DFT results

r2SCAN+rVV10 predicts that MnTaNb2S6 (manganese tantalum niobium sulfide) [C2221, #20] has a volume of the unit cell (40 atoms) of 734.4 Å³ and a volume per atom of 18.36 Å³. r2SCAN+rVV10 predicts that MgZrTe3 (magnesium zirconium telluride) [Pc, #7] has a cell volume (80 atoms) of 2636 Å³.